Hg2Sn (P-3m1) / r2SCAN+rVV10 / net moment 0.00 μB/formula unit
CoH$_{2}$O$_{2}$ (P2$_{1}$2$_{1}$2$_{1}$) / r²SCAN / total magnetic moment 0.00 μB/formula unit
Nb5TiC3N3 (P3m1) / r²SCAN (remark: another spin order may be lower) / magnetic moment 1.49 μB per formula unit
Al$_{2}$Rh (I4/mmm) / GGA-PBEsol / total spin moment 0.00 μB per formula unit
In$_{2}$S$_{4}$Te (I4/m) / r2SCAN+rVV10 / total spin moment per formula unit 0.00 μB
Ba$_{7}$Bi$_{3}$O$_{2}$ (I4/mmm) / r2SCAN+rVV10 / magnetic moment 0.00 μB/formula unit
ClLiO$_{4}$ (Pnma) / r2SCAN0 / total magnetic moment 0.00 μB per formula unit
FeNaO$_{6}$Sc$_{2}$ (R$\bar{3}$) / GGA-PBEsol (remark: another spin order may be lower) / net moment 3.0 μB/formula unit
Co$_{3}$Cu$_{5}$ (Im$\bar{3}$m) / GGA-PBEsol (remark: another spin order may be lower) / magnetic moment 3.78 μB per formula unit
AgCs$_{2}$F$_{6}$ (I4/mmm) / r2SCANh / total magnetic moment per formula unit 0.00 μB
Co$_{4}$MnNiYb$_{3}$ (Imma) / r²SCAN / total magnetic moment 9.55 μB per formula unit
MnO$_{3}$Sr (Pm$\bar{3}$m) / r2SCAN+U / magnetic moment per formula unit 0.00 μB
Ca$_{3}$Na$_{2}$O$_{9}$Ta$_{2}$ (R32) / GGA-PBE / magnetic moment 0.00 μB/formula unit
LiSrP (Pnma) / GGA-PBE / net moment 0.00 μB/formula unit
Ba$_{2}$GaTe$_{5}$Zr (Cmc2$_{1}$) / r2SCAN+rVV10 / total magnetic moment per formula unit 0.00 μB
VMoTe4 (P-6m2) / r2SCAN+rVV10 / net magnetic moment 1.00 μB per formula unit
InMoO$_{4}$ (Cmmm) / HSE / magnetic moment 1.00 μB/formula unit
Al$_{2}$Ir$_{2}$MnNiSc$_{2}$ (P$\bar{4}$m2) / r²SCAN (remark: doubtful; another spin order may be lower) / magnetic moment per formula unit 2.65 μB
CoCsF$_{5}$Rb$_{2}$ (P4/mbm) / r²SCAN (remark: another spin order may be lower) / total spin moment 3.01 μB/formula unit
H$_{9}$N$_{3}$O$_{4}$S$_{2}$ (P1) / r²SCAN / net moment m per formula unit 0.00 μ_B
B$_{2}$CuO$_{4}$ (I$\bar{4}$2d) / r2SCAN+D4 / magnetic moment 0.67 μB per formula unit
Pt$_{2}$Si$_{2}$U (P4/nmm) / r²SCAN / total magnetic moment per formula unit 0.00 μB
Cs$_{3}$KN$_{6}$Re$_{2}$ (Aem2) / r²SCAN / total magnetic moment 0.00 μB per formula unit
Dy$_{2}$Eu$_{3}$Si$_{3}$ (Cmm2) / r²SCAN (remark: 4f moments left out; the magnetic order is undecided) / net magnetic moment 22.06 μB/formula unit